La2Pd15Ag2 (R-3m, #166) was studied in r2SCAN, where its shortest Pd–Pd distance equals 2.63 Å, its shortest Ag–Ag distance equals 2.67 Å and its La–Pd nearest-neighbor distance equals 3.18 Å. Within r2SCAN, Cr2AlB6 (P6/mmm, #191) is found to have a shortest B–B distance of 1.70 Å, a Cr–B nearest-neighbor distance of 2.31 Å and an Al–B nearest-neighbor distance of 2.32 Å. Within r²SCAN+rVV10, LiPuSn2Se4 (P2/m, #10) is found to have a Li–Se nearest-neighbor distance of 2.86 Å, a Pu–Se nearest-neighbor distance of 2.89 Å and a Sn–Se nearest-neighbor distance of 2.99 Å. Cs2NaNiBr6 (P-3m1, #164) was studied in r²SCAN+U+rVV10, where its Ni–Br nearest-neighbor distance equals 2.54 Å, its Na–Br nearest-neighbor distance equals 2.83 Å and its Cs–Br nearest-neighbor distance equals 3.69 Å. Within r²SCAN+rVV10, Tl4Nd3DyS8 (R-3m) is found to have a Dy–S nearest-neighbor distance of 2.77 Å, a Nd–S nearest-neighbor distance of 2.83 Å and a Tl–S nearest-neighbor distance of 3.21 Å. Within r2SCAN, Ba2Ag3AlGe4 (P-4m2) is found to have an Ag–Ge nearest-neighbor distance of 2.69 Å, an Al–Ge nearest-neighbor distance of 2.70 Å and a Ba–Ag nearest-neighbor distance of 3.44 Å. CaHg3 (P6_3/mmc, #194) was studied in r2SCAN, where its shortest Hg–Hg distance equals 3.15 Å and its Ca–Hg nearest-neighbor distance equals 3.21 Å. Mg3Cu4Ge4 (Immm, #71) was studied in r2SCAN, where its Cu–Ge nearest-neighbor distance equals 2.43 Å and its Mg–Ge nearest-neighbor distance equals 2.83 Å. Within r2SCAN, Ba3Pd6Al2 (Im-3m, #229) is found to have a Pd–Al nearest-neighbor distance of 2.67 Å and a Ba–Pd nearest-neighbor distance of 3.18 Å. Within r2SCAN, Rh2MnGe (P4/mmm, #123) is found to have a Rh–Ge nearest-neighbor distance of 2.63 Å and a Rh–Mn nearest-neighbor distance of 2.63 Å. Within r2SCAN, Ba2RhPd4Sb3 (P-4m2) is found to have a Pd–Sb nearest-neighbor distance of 2.67 Å, a Rh–Pd nearest-neighbor distance of 2.67 Å and a Ba–Rh nearest-neighbor distance of 3.51 Å. LuOsB2 (Pnma, #62) was studied in r2SCAN, where its shortest B–B distance equals 1.77 Å, its Os–B nearest-neighbor distance equals 2.22 Å and its Lu–B nearest-neighbor distance equals 2.55 Å. Ba2AlSiP (P2_1/m, #11) was studied in r²SCAN+rVV10, where its Al–P nearest-neighbor distance equals 2.29 Å, its Al–Si nearest-neighbor distance equals 2.52 Å and its Ba–P nearest-neighbor distance equals 3.09 Å. Cu(OH)F (P2_1/c, #14) was studied in r²SCAN+U+rVV10, where its O–H nearest-neighbor distance equals 0.99 Å, its H–F nearest-neighbor distance equals 1.59 Å and its Cu–F nearest-neighbor distance equals 1.95 Å. C8H12CuN6O6S2 (P21/c) was studied in r²SCAN+rVV10, where its C–H nearest-neighbor distance equals 1.09 Å, its O–N nearest-neighbor distance equals 1.22 Å, its C–N nearest-neighbor distance equals 1.30 Å, its C–S nearest-neighbor distance equals 1.71 Å and its Cu–N nearest-neighbor distance equals 1.96 Å. Ru2SbAs3 (Pm) was studied in r2SCAN, where its Ru–As nearest-neighbor distance equals 2.44 Å and its Ru–Sb nearest-neighbor distance equals 2.59 Å. Nb3V2Mo3 (Immm, #71) was studied in r2SCAN, where its V–Mo nearest-neighbor distance equals 2.56 Å, its Nb–V nearest-neighbor distance equals 2.72 Å and its Nb–Mo nearest-neighbor distance equals 2.77 Å. Within r2SCAN, YbZnIn (P63/mmc) is found to have a Zn–In nearest-neighbor distance of 2.71 Å and an Yb–Zn nearest-neighbor distance of 3.24 Å. Within r2SCAN, CaPdAu11 (C2/m) is found to have a shortest Au–Au distance of 2.72 Å, a Pd–Au nearest-neighbor distance of 2.74 Å and a Ca–Au nearest-neighbor distance of 3.20 Å. Within r2SCAN, CaCo2Ga (R-3m, #166) is found to have a Co–Ga nearest-neighbor distance of 2.39 Å and a Ca–Co nearest-neighbor distance of 2.74 Å. Within r2SCAN, SrPtZn4 (P-6m2, #187) is found to have a Pt–Zn nearest-neighbor distance of 2.63 Å, a shortest Zn–Zn distance of 2.65 Å and a Sr–Pt nearest-neighbor distance of 3.16 Å. Within r2SCAN, Y2Zn2Al (Immm, #71) is found to have a shortest Zn–Zn distance of 2.53 Å, a Zn–Al nearest-neighbor distance of 2.60 Å and an Y–Zn nearest-neighbor distance of 3.08 Å. Within r2SCAN, MoO3 (P-1) is found to have a Mo–O nearest-neighbor distance of 1.72 Å. Within r2SCAN, LaAlO3 (P21/c) is found to have an Al–O nearest-neighbor distance of 1.74 Å and a La–O nearest-neighbor distance of 2.34 Å. Within r2SCAN, Ca5P3F (P6_3/mcm, #193) is found to have a Ca–F nearest-neighbor distance of 2.60 Å and a Ca–P nearest-neighbor distance of 2.82 Å. PtGa5 (P2_1/m, #11) was studied in r2SCAN, where its shortest Ga–Ga distance equals 2.48 Å and its Pt–Ga nearest-neighbor distance equals 2.55 Å. Within r2SCAN, Ba6Ag2S (P2_1/c, #14) is found to have a Ba–S nearest-neighbor distance of 3.12 Å and a Ba–Ag nearest-neighbor distance of 3.44 Å. Pd2Si (R-3m, #166) was studied in r2SCAN, where its Pd–Si nearest-neighbor distance equals 2.43 Å. Cs3Rh2F9 (P63/mmc) was studied in r2SCAN, where its Rh–F nearest-neighbor distance equals 1.94 Å and its Cs–F nearest-neighbor distance equals 3.13 Å. Within r²SCAN+rVV10, C19H16ClNO (P-1, #2) is found to have a C–H nearest-neighbor distance of 1.08 Å, a C–N nearest-neighbor distance of 1.29 Å, a C–O nearest-neighbor distance of 1.35 Å, a shortest C–C distance of 1.37 Å and a C–Cl nearest-neighbor distance of 1.74 Å. Within r2SCAN, ScTaB4 (P6/mmm, #191) is found to have a shortest B–B distance of 1.78 Å, a Ta–B nearest-neighbor distance of 2.45 Å and a Sc–B nearest-neighbor distance of 2.50 Å. Ti2FeCo (P4/mmm, #123) was studied in r2SCAN, where its Ti–Fe nearest-neighbor distance equals 2.57 Å and its Ti–Co nearest-neighbor distance equals 2.59 Å.